DFT results

According to r2SCAN, ZrIn$_2$Sb (P4mm) has a Zr-site V$_{zz}$ of 1.11 ×10²¹ V/m², a η$_Q$(Zr) of 0.00, an absolute value of eQV_zz/h at the zirconium nucleus of 4.72 MHz, a position of the highest-frequency peak in the zirconium NQR spectrum of 1.42 MHz, a Sb-site V$_{zz}$ of 21.3 ×10²¹ V/m² and a η$_Q$(Sb) of 0.00.